DFT results

Task: estimate the r2SCAN result for Sr3Ga2Si2 (Immm, #71).
Answer: unit cell volume 377.3 Å³ and number of atoms in the cell 14